DFT results

formula	symmetry	case	method	remark	result
NaSn2As3	Cmc21	-	r2SCANh	-	volume 30 Å³ per atom
aluminum vanadate (AlVO4)	I41/amd	-	HSE06	-	density 3.622 g/cm³; mean distance to the nearest neighbour 1.717 Å; lattice constant a 5.688 Å; lattice constant c 8.046 Å; mean distance from the Al site to its 8 nearest neighbours 2.560 Å
scheelite-type SrMoO4	I41/a	O vacancy	r2SCAN with HSE06 band edges	further charges may be stable	unpaired electrons (charge +2) 0.00; unpaired electrons (charge +1) 1; unpaired electrons (charge 0) 0.00
Na4CdO3	P-1	-	r2SCAN+rVV10	-	shear modulus 29 GPa; Young's modulus 74 GPa
cesium perchlorate (CsClO4)	P4/nmm	-	r2SCAN	-	shear modulus 8 GPa; Young's modulus 21 GPa
As2S2Se	R-3m	-	PET-MAD-S 1.6+D3(BJ) (machine-learned potential)	-	formation energy -0.1 eV per atom
SrCu2In	R-3m	-	r2SCAN	-	permittivity at 633 nm (ε1) -7.8; permittivity at 633 nm (ε2) 6.4
Zn3TeS2	Cc	-	HSE06	-	computed least direct gap 2.64 eV; computed band gap with spin-orbit coupling 2.53 eV